1. monoclinic TlLaP2S6 (space group P21/c): PBEsol, at the ground state's structure predicted Ce³⁺ 5d level position below the host CBM 0.36 eV
2. monoclinic Sr2LaAlO5 (space group C2): r²SCAN+U, at the ground state's structure predicted Ce³⁺ 5d level position below the host CBM 0.69 eV